Simulation summary

With r²SCAN, we obtain for BiTaO2F4 [No. 62] a volume of the unit cell of 449.9 Å³, a number of atoms in the cell of 32 and a volume per atom of 14.06 Å³.

Calculations on Fe3PtPd2 [No. 65] with PBEsol yield a volume of the unit cell (12 atoms) of 159.2 Å³.

With PBE, we obtain for UCu2Ge2 [No. 139] a volume of the unit cell of 170.6 Å³, a number of formula units Z of 2 and a volume per atom of 17.06 Å³.

Calculations on MgFe48Sn15 [Fmm2] with r²SCAN yield a volume of the unit cell (Z = 4) of 3617 Å³.

With r²SCAN, we obtain for Ni2GeP [No. 62] a volume of the unit cell of 207.8 Å³ and a number of formula units Z of 4.

With HSE06, we obtain for Hg4SSeTe2 [Amm2] a volume of the unit cell (16 atoms) of 502.8 Å³.

Calculations on Tl2TeBr6 [No. 128] with r2SCAN-L yield a volume of the unit cell of 611.6 Å³ and a number of atoms in the cell of 18.

Calculations on Sc4Pd3 [R-3m] with SOGGA11 yield a volume of the unit cell (hexagonal axes, 21 atoms) of 432.8 Å³ and a volume per atom of 20.61 Å³.

Calculations on TiV2Ir [P42/mmc] with r²SCAN yield a volume of the unit cell of 113.0 Å³, a number of formula units Z of 2 and a volume per atom of 14.12 Å³.

Calculations on TaNbGe [Pnma] with r²SCAN yield a volume of the unit cell (Z = 4) of 204.2 Å³.

With PBEsol, we obtain for Be2ZnCd2SSe4 [No. 8] a volume of the unit cell of 428.8 Å³, a number of formula units Z of 2 and a volume per atom of 21.44 Å³.

Calculations on GdCrRuB6 [No. 44] with r²SCAN yield a volume of the unit cell (18 atoms) of 173.5 Å³ and a volume per atom of 9.640 Å³.